Simulation summary

Crystal	Space group	Theory	Remark	Formation energy [eV per atom]	measured
RbYS2	R-3m	DFT (r2SCAN)	-	-2.2	-
Sn3Au4	I4/mmm, tetragonal	DFT (PBEsol)	-	-0.1	-
SnPdRhNi	I-4m2, tetragonal	DFT (r2SCAN)	-	-0.3	-
BaCu3	R-3m	DFT (r2SCAN)	-	0.0	-
Al3In12GdF24	Fmmm, orthorhombic	DFT (r2SCAN)	-	-2.6	-
Zn4Pt3NiLa2	P-4m2, tetragonal	DFT (r2SCAN)	-	-0.7	-
Sn2Ni9S2	I-4m2, tetragonal	DFT (r2SCAN)	-	-0.2	-
Zn3Pt5	Cmmm, orthorhombic	DFT (r2SCAN)	-	-0.5	-
CuCN2	P6_3/mmc, hexagonal	PET-OMat-S (machine-learned potential)	-	0.3	-
MnRaPoO6	P312, trigonal	DFT (r2SCAN)	-	-1.8	-
Y6ZnS5	C2/m	DFT (r2SCAN)	-	-2.0	-
TaFeAl	Amm2	DFT (r2SCAN)	-	-0.3	-
InAg2Ba2	Immm, orthorhombic	DFT (r2SCAN)	-	-0.4	-
URaO3	Imma, orthorhombic	r2SCAN+U	-	-3.4	-
PtScP	F-43m, cubic	DFT (r2SCAN)	-	-1.2	-
ZnBe3P2N6	P1	DFT (r2SCAN)	-	-1.0	-
SrK2GeCl6	R3, rhombohedral	DFT (PBEsol)	-	-1.8	-
RhAgNa2Cl6	Fm-3m, cubic	PET-OMAD-S (machine-learned potential)	-	-1.0	-
TaTiSi	I4/mmm, tetragonal	DFT (r2SCAN)	-	-0.6	-
NiPd3Ge4	Pm	DFT (r2SCAN)	-	-0.4	-
MgGeWN4	R3	DFT (r2SCAN)	-	-0.6	-
FeCaKCl5	C2/c, monoclinic	r2SCAN+U+rVV10	-	-2.0	-
bixbyite Lu2O3	-	HSEsol	-	-3.8	formation enthalpy = -1878.2 kJ/mol (298.15 K)
ordered Sr0.5Ca0.5PdAu4	Imm2, orthorhombic	BEEF-vdW	-	-0.5	-
Sn5In6Ba3	Pmmn, orthorhombic	DFT (r2SCAN)	-	-0.4	-
mullite-type Mn2YbO5	-	r2SCAN+U	-	-2.5	-
Pt4MgSc3	P4/mmm, tetragonal	DFT (r2SCAN)	-	-1.2	-
SnSrS2	Pmc2_1, orthorhombic	mBEEF	-	-1.4	-
Ca5SiO4(AsO4)2	P212121	DFT (r2SCAN)	-	-2.8	-
Ga4ScZr	P6/mmm, hexagonal	BEEF-vdW	-	-0.5	-
VMnTe4	P2/m, monoclinic	r2SCAN+rVV10	-	-0.4	-
BeZnTe2	Pmn21	DFT-LDA	doubtful: it includes the strain energy of another functional's geometry	-0.4	-